Simulation summary

Task: estimate the r²SCAN+SOC result for AgFePdPt in P4mm.
Answer: orbital moment μ_L of Pd for spins parallel to the c axis 0.031 μ_B and orbital moment μ_L of Ag for spins parallel to the c axis 0.002 μ_B

Q: What does r²SCAN+SOC give for TiNiPd6 in P4/mmm?
A: The orbital moment μ_L of Ni for spins parallel to the c axis is 0.082 μ_B and the nickel orbital moment m_orb for S ∥ a is 0.096 μ_B.